{"compound": "ZnIn2Cl8", "space_group": "C2/m, no. 12", "method": "r²SCAN+rVV10", "volume of the conventional unit cell [Å³]": 544.9, "number of formula units Z": 2, "volume per atom [Å³]": 24.77}
{"compound": "ZnNiF6", "space_group": "P42nm", "method": "r²SCAN+rVV10", "unit-cell volume [Å³]": 179.0, "number of formula units Z": 2}